Simulation summary

crystal; symmetry; theory; cell volume V (hexagonal axes, Z = 3) [Å³]
Cs2Ga2SO3; R-3m; LDA; 514.9